Simulation summary

Within HSE06 with r2SCAN's spin-orbit shift, GaSe on MoSe2 is found to have a calculated bandgap of MoSe2 of 1.79 eV and a calculated bandgap of GaSe of 2.98 eV. Within HSE06 with r2SCAN's spin-orbit shift, HfNCl on GaS is found to have a calculated bandgap of GaS of 3.30 eV and a calculated bandgap of HfNCl of 3.37 eV.